{"compound": "triclinic zinc hexafluoroantimonate", "space_group": "P-1, #2", "system": "(001) face, F termination above F, F and Sb, from the bulk band edges", "method": "hybrid DFT (HSE06)", "surface ionization energy [eV]": 12.42}
{"compound": "Zr2Mo", "space_group": "P-3m1", "method": "DFT (PBEsol)", "formation energy [eV/atom]": 0.06}
{"compound": "PtSnSe", "space_group": "Pca21", "system": "S on Se's site, in the growth that favours it most", "method": "r2SCAN with HSE06 band edges", "formation energy with Fermi level in mid gap [eV]": 0.14}
{"compound": "cobalt disilicide (110)–single-layer hafnium disulfide interface", "method": "r2SCAN+rVV10 with HSE06 band edges", "remark": "this method failed a lab check: a barrier's change between two contacts, against spectra", "electron barrier [eV]": 0.36, "hole barrier [eV]": 1.693}
{"compound": "tetragonal Ba3Sn2O7", "space_group": "I4/mmm, #139", "method": "DFT (r2SCAN)", "electron Frohlich coupling": 1.82, "electron polaron binding [meV]": 103, "electron polaron mass [m_e]": 0.53, "mean longitudinal polar phonon [meV]": 55}
{"compound": "tetragonal Ga2VO4", "space_group": "P4_122, #91", "method": "r2SCAN+U+rVV10", "bulk modulus [GPa]": 207}
{"compound": "trigonal Sr2Hf6N9", "space_group": "P-31m, #162", "system": "He in an interstitial position", "method": "DFT (r2SCAN)", "remark": "in a cell of 17 atoms", "binding energy of one added He atom [eV]": -0.32, "volume that one added He atom takes up [Å³]": 1.0}
{"compound": "cubic plutonium hexaboride", "space_group": "Pm-3m, #221", "method": "DFT (r2SCAN)", "states at Fermi level with spin-orbit coupling [per eV per atom]": 0.21}
{"compound": "orthorhombic Mn3Pd3Pt2", "space_group": "Cmmm, #65", "method": "DFT (r2SCAN)", "resistivity times mean free path along worst axis [×10⁻¹⁶ Ω m²]": 17.5, "spin polarisation of current [%]": 25}
{"compound": "3C-carborundum", "system": "Co dopant on a Si site", "method": "r2SCAN with HSE06 band edges", "zero phonon line (hole capture at charge 0) [eV]": 1.42, "relaxation energy (hole capture at charge 0) [eV]": 0.29, "mean phonon energy (hole capture at charge 0) [meV]": 79, "lower bound on the Huang Rhys factor (hole capture at charge 0)": 3.6, "classical barrier to nonradiative capture (hole capture at charge 0) [eV]": 1.13, "emission peak if radiative (hole capture at charge 0) [eV]": 1.13}
{"compound": "alpha-phosphorus(V) nitride", "space_group": "C2/c, #15", "system": "T = 600 K", "method": "DFT (r2SCAN)", "lattice thermal conductivity within one 100 nm grain (a) [W/(m K)]": 5.9, "lattice thermal conductivity within one 100 nm grain (b) [W/(m K)]": 3.6, "lattice thermal conductivity within one 100 nm grain (c) [W/(m K)]": 5.0}
{"compound": "green phase Y-211", "method": "PBE0", "remark": "of the electrons alone, at long wavelengths", "refractive index": 2.04, "birefringence": 0.0508}